DFT results

1. ordered Pd2Ge0.5Si0.5 in P4mm, tetragonal: DFT (PBEsol) unit cell volume 88.45 Å³, number of atoms in the cell 6, volume per atom 14.74 Å³
2. L12 titanium trialuminide in Pm-3m, cubic: PET-OMAD-S (machine-learned potential) unit cell volume 61.58 Å³, number of atoms in the cell 4
3. CsCl-type RhY: r2SCAN meta-GGA unit cell volume 39.92 Å³, number of atoms in the cell 2, volume per atom 19.96 Å³
4. Mo4Be3ZnN8 in R3m, rhombohedral: DFT (PBEsol) unit cell volume (hexagonal axes) 437.8 Å³, number of formula units Z 3, volume per atom 9.120 Å³